Computed values

crystal	symmetry	case	functional	remark	result
cubic NaNbO6RaTi	F-43m	-	r2SCAN	-	⟨q_Bader⟩(Na) 0.91 e; ⟨q_Bader⟩(Ra) 1.62 e; ⟨q_Bader⟩(Ti) 2.36 e; ⟨q_Bader⟩(Nb) 2.83 e; ⟨q_Bader⟩(O) -1.29 e
cubic CeHN	F-43m	-	r2SCAN	-	distance to the convex hull 0.0 meV per atom; crystal binding energy relative to isolated atoms 4.90 eV atom⁻¹; volumetric mass density 6.46 g/cc
monoclinic ordered Rb1.5Li0.5PaS3	C2/m	-	r2SCAN+rVV10	-	density of states effective mass for electrons 4.6 m_e; Nc at 300 K 2.5e+20 cm⁻³; separation between the lowest conduction band and the next one of the same spin 0.03 eV; hole density-of-states effective mass 29 m_e; valence band effective density of states Nv at 300 K 3.9e+21 cm⁻³; E(VB) − E(VB−1) in the spin channel of the valence-band maximum 2.37 eV
tetragonal BaGaGe2Zn	I-4m2	-	r2SCAN	-	average interband dielectric loss factor ε″ over the 800–2500 nm band 27
tetragonal O4PdTi	I41md	V_O, Wyckoff position 8b at (0, 0.3, 0.5)	r2SCAN with HSE06 band edges	further charges may be stable	free-to-bound emission linewidth at 300 K (hole capture in charge state 0) 0.40 eV
hexagonal CuGa3Ti5	P63/mcm	-	r2SCAN	-	abs(CQ) for Ga 19.8 MHz; highest nuclear quadrupole resonance frequency of gallium 10.1 MHz
monoclinic BiCsH	C2/m	-	r2SCAN	-	atomic volume 37.4 Å3/atom
rhombohedral Cl6LiNb	R-3	H_i, growth conditions giving the lowest defect formation energy	r2SCAN+rVV10 with HSE06 band edges	further charges may be stable; The perfect crystal gains by a distortion that a defect or a carrier set off in another calculation, so it is probably unstable at 0 K, and these numbers are for the undistorted form	E_form at the VBM (q = +1) -1.50 eV; E_form at the VBM (q = 0) 0.89 eV; E_form at the VBM (q = -1) 4.80 eV
(0001) trigonal GaIn2Pd2 surface	P-3m1	-	r2SCAN	on (0001), with the saddle 0.01 eV below the gas	energy barrier for dissociating gaseous H2S on the surface (r²SCAN) 0.00 eV
tetragonal Cl10ORu2Tl4	I4/mmm	-	r2SCAN+rVV10	-	6s-projected electron count per Tl site in the occupied bands 2.0; centroid of the occupied Tl 6s PDOS (E_VBM = 0) -3.70 eV; 6p-projected electron count per Tl site in the occupied bands 0.5; centroid of the occupied Tl 6p PDOS (E_VBM = 0) -3.29 eV; 4d-projected electron count per Ru site in the occupied bands 6.2; centroid of the occupied Ru 4d PDOS (E_VBM = 0) -3.55 eV
fluorite-type PtGa2	Fm-3m	(110) surface, ending in PtGa2 over PtGa2	r2SCAN	-	surface energy 1.13 J m⁻²
rhombohedral ordered In0.5Ga0.5YN2	R3m	+2.4% uniaxial strain parallel to [11-20]	r2SCAN+D3(BJ)	doubtful	one-third of the trace of the high-frequency dielectric tensor 6.900; long-wavelength refractive index n∞ averaged over polarisation directions 2.627
Cs2LiScCl6	R-3m	O on Cl's site, site 18h at 0.16 0.84 0.04, in the growth that favours it most	r2SCAN+rVV10 with HSE06 band edges	-	formation energy (EF = Eg/2) 1.18 eV
ε-Co3N	-	-	r2SCAN	-	directionally averaged linear thermal expansion coefficient αL at 1000 K 10.6 ppm/°C; directionally averaged linear thermal expansion coefficient αL at 1300 K 10.5 ppm/°C
cubic Au3Lu3Sb4	I-43d	-	r2SCAN	-	bulk elastic modulus 90 GPa
trigonal Co3Cu8Ni	P-3m1	-	r2SCAN	-	lattice constant a 4.980 Å; lattice constant c 6.280 Å; volumetric mass density 9.156 g/cc; mean NN distance 2.488 Å
trigonal C2Sc2Ti	P-3m1	-	r2SCAN	-	formation energy from the elements -0.71 eV atom⁻¹
Sr8Zn2In	C2/m	-	r2SCAN	-	minimum strontium–zinc bond distance d_min 3.29 Å; minimum strontium–indium bond distance d_min 3.57 Å
Rh2CoAl3	Cmmm	-	WC	-	computed electronic band gap 0.00 eV
triclinic C30H22N2	P-1	-	r2SCAN+rVV10	-	electron effective mass m* 6.10 m_e
triclinic C26H20Mn2N4O12P2	P-1	-	r2SCAN+rVV10	-	MFA critical temperature Tc 16 K; Curie–Weiss temperature -16 K; magnon bandwidth 1.1 meV; spin-wave velocity vsw (maximum) 0.63 km/s
monoclinic O4ScTa	P21/c	free carriers (electrons)	HSE06+SOC	-	absolute Seebeck coefficient S(T = 900 K) at doping level N = 1e+18 cm⁻³ -661 μV/K; absolute Seebeck coefficient S(T = 900 K) at doping level N = 1e+19 cm⁻³ -463 μV/K; absolute Seebeck coefficient S(T = 900 K) at doping level N = 1e+20 cm⁻³ -268 μV/K; absolute Seebeck coefficient S(T = 900 K) at doping level N = 1e+21 cm⁻³ -90 μV/K
Na2PaU2Se6	C2/m	-	HSE06	-	computed minimum direct band gap 0.85 eV
orthorhombic Ag2ScZn10	Fmmm	-	r2SCAN	-	ε2 at 3 eV excluding the intraband (Drude) term 19; ε2 at 5 eV excluding the intraband (Drude) term 3.8